First-principles data

With r²SCAN, we obtain for CaMgAg4Zn2 (R-3m) a unit cell volume (hexagonal axes, 24 atoms) of 447.6 Å³.

With rVV10, we obtain for triclinic C₁₂H₁₂Br₁₂ (P-1, triclinic) a cell volume V (Z = 1) of 584.5 Å³.

With PBE+U, we obtain for monoclinic K₂Cr₂Sb₂O₇ (C2/m, monoclinic) a unit cell volume of 514.3 Å³ and a number of formula units Z of 2.

With r²SCAN, we obtain for tetragonal SrMn₂Si₂ (I4/mmm, tetragonal) a conventional cell volume (Z = 2) of 190.3 Å³ and a volume per atom of 19.03 Å³.

With r²SCAN+U, we obtain for rhombohedral CoTiF₆ (R-3, rhombohedral) a unit cell volume (hexagonal axes, Z = 3) of 313.9 Å³.

With r²SCAN, we obtain for orthorhombic Fe₃Ni₂ (Pmna, orthorhombic) a unit-cell volume (Z = 2) of 114.0 Å³.

Calculations on rhombohedral SiC₄ (R3m, rhombohedral) with PBE yield a volume of the unit cell (hexagonal axes) of 228.3 Å³ and a number of formula units Z of 6.

With r²SCAN+rVV10, we obtain for C6H9N5Pd (P-1) a cell volume V of 399.0 Å³ and a number of formula units Z of 2.